Formula  Space group  Case  Theory  Remark  Substitutional energy [eV]
SrZrPI  R3m  point defect Ca_Sr, sublattice concentration 1/7  OFR2  doubtful: it includes the strain energy of another functional's geometry  0.03
W3S4Te2  Cm  point defect Bi_Te (site 1 of 2), sublattice concentration 1/6  vdW-DF  doubtful: it includes the strain energy of another functional's geometry  1.41
rhombohedral LaGaO3  -  point defect Ge_Ga, sublattice concentration 1/6  LDA  doubtful: it includes the strain energy of another functional's geometry  2.38
LaTa2N4  Cmcm  point defect Hf_La, sublattice concentration 1/6  PBEsol  -  0.62
L12 Fe3Pt  -  point defect W_Pt, sublattice concentration 1/8  HSE06  doubtful: it includes the strain energy of another functional's geometry  3.68
YFeIrSi2  I-4m2  Al substituting for Fe, 1 in 5  r²SCAN+rVV10  -  -0.03
benitoite-type BaSi4O9  -  point defect Be_Si (4-fold site), sublattice concentration 1/8  SevenNet-0 (machine-learned potential)  -  4.96
Na2NiH4  I4/mmm  point defect Zn_Ni, sublattice concentration 1/9  PET-OMat-S (machine-learned potential)  -  0.88
In5AlP4As2  P-4m2  point defect Ga_In (next to 4 As), sublattice concentration 1/20  PET-MAD-S 1.6 (machine-learned potential)  -  -0.12
MgCdTe2  R3m  Ga substituting for Mg (site 1 of 2), 1 in 8  LDA  doubtful: it includes the strain energy of another functional's geometry  1.96
VMo2CrO6  R3  point defect Nb_Cr, sublattice concentration 1/4  mBEEF  doubtful: it includes the strain energy of another functional's geometry  -0.64
Ba2F2BrI  P4mm  point defect Te_Br, sublattice concentration 1/4  r²SCAN+D3(BJ)-ATM  -  3.29
wurtz-stannite Cu2HgSiS4  -  point defect Te_S (site 3 of 3), sublattice concentration 1/16  r2SCAN  -  1.09
ZnTe  P6422  As substituting for Zn, 1 in 12  HSE06  -  2.44
Zr3Ti3Ge2Si  P31m  point defect Bi_Ge, sublattice concentration 1/12  PET-OMat-S (machine-learned potential)  -  1.43
Rb2Sb2SSe3  P1  Bi substituting for Se (site 2 of 3), 1 in 12  r2SCAN  -  2.24
wurtzite-stannite Cu2ZnGeS4  Pmn21  W substituting for Zn, 1 in 4  PBEsol  -  3.21
Ta2AuAl  Immm  Cu substituting for Au, 1 in 9  r2SCAN  -  0.71
Fe3Al2Si3  P-1  point defect Ge_Si (6-fold site), sublattice concentration 1/12  AM05  doubtful: it includes the strain energy of another functional's geometry  0.72
pyrite-type ZnO2  -  point defect Mg_Zn, sublattice concentration 1/16  r²SCAN+rVV10  -  -2.96
PtNi5Sn2  I4/mmm  point defect Pb_Sn, sublattice concentration 1/8  HSE06  doubtful: it includes the strain energy of another functional's geometry  1.21
thortveitite-type Sc2Ge2O7  -  point defect Ga_Ge, sublattice concentration 1/6  PET-OMat-S (machine-learned potential)  -  1.37
TaPd9Ga2  P4/mmm  point defect Hg_Ga, sublattice concentration 1/8  HSE06  doubtful: it includes the strain energy of another functional's geometry  1.40
TiNb2Ga4  I4/mmm  point defect W_Ti, sublattice concentration 1/4  HSE06  -  2.71